DFT results

Calculations on Fe3 Na6 O16 P4 in I$\bar{4}$3d with r2SCAN+U (remark: the magnetic order is undecided) yield a total magnetic moment of 0.00 μB per formula unit.